Calculated properties

- S₄SnZr in Cmmm, no. 65: DFT-PBEsol unit-cell volume (12 atoms) 273.8 Å³
- Fe₂LuO₅Sr in P4/mmm, no. 123: r2SCAN+rVV10 unit-cell volume 106.8 Å³, number of atoms in the cell 9
- Au₂CaGa₂Sr in P3̄m1, no. 164: DFT-r2SCAN unit-cell volume 139.3 Å³, number of formula units Z 1
- AsAuGe in P3m1, no. 156: DFT-PBEsol unit-cell volume 56.12 Å³, number of atoms in the cell 3, volume per atom 18.71 Å³
- CsRb2KH4 in Cmmm: r2SCAN+D3(BJ)-ATM+SOC unit-cell volume 424.0 Å³, number of formula units Z 2
- Au₃Ba in R3̄m, no. 166: DFT-PBEsol unit-cell volume (hexagonal axes, 12 atoms) 304.6 Å³, volume per atom 25.39 Å³
- Cr₃V₄W in Pmmm, no. 47: DFT-r2SCAN unit-cell volume (8 atoms) 105.2 Å³, volume per atom 13.15 Å³
- CrF₇W in P1̄, no. 2: r2SCAN+U+rVV10 unit-cell volume (72 atoms) 928.8 Å³, volume per atom 12.90 Å³